According to PBE, AgTaO3 [Pm-3m] has a cell volume (5 atoms) of 63.67 Å³.
At the r2SCAN level, NaPbFe₂O₆ [Fm3̄m] shows a cell volume of 427.6 Å³, a number of atoms in the cell of 40 and a volume per atom of 10.69 Å³.
At the r2SCAN level, Pd₂In [C2/m] shows a cell volume (12 atoms) of 197.9 Å³.
According to PET-OMat-S (machine-learned potential), YHf₄Mn₅ [P4/mmm] has a cell volume (Z = 1) of 166.5 Å³.
According to r2SCAN, Sc₃Ni₂PdGa₃ [P6̄2m] has a cell volume of 144.1 Å³ and a number of atoms in the cell of 9.
At the PET-MAD-S 1.6 (machine-learned potential) level, GaAl₃N₄ [R3m] shows a cell volume (hexagonal axes) of 256.2 Å³ and a number of formula units Z of 3.
According to r2SCAN, V₂O₃(SO₄)₂ [P2₁/c] has a cell volume (60 atoms) of 819.0 Å³.
According to PBEsol, TaSi [Cmmm] has a cell volume of 61.72 Å³ and a number of formula units Z of 2.
According to LDA, Sn₂SiC [P3m1] has a cell volume (4 atoms) of 81.09 Å³ and a volume per atom of 20.27 Å³.
At the r²SCAN+U level, NbV₂O₆ [P1] shows a cell volume (Z = 1) of 103.0 Å³.
At the PBEsol level, TaRu3Si2 [P4/mmm] shows a cell volume of 79.96 Å³, a number of formula units Z of 1 and a volume per atom of 13.33 Å³.
At the r2SCAN level, Be₂Zn₅S₄Se₃ [R3m] shows a cell volume (hexagonal axes) of 814.9 Å³, a number of atoms in the cell of 42 and a volume per atom of 19.40 Å³.
At the r2SCAN level, YScGa2 [Cmcm] shows a cell volume (Z = 4) of 349.6 Å³.
At the r2SCAN level, Cu₂MnO₄ [P2₁2₁2] shows a cell volume (Z = 2) of 137.2 Å³.
According to PET-OMAD-S (machine-learned potential), Cu₃Sn [P6₃/mmc] has a cell volume (8 atoms) of 110.6 Å³.
At the r2SCAN level, TiS [I4₁md] shows a cell volume of 118.4 Å³, a number of formula units Z of 4 and a volume per atom of 14.80 Å³.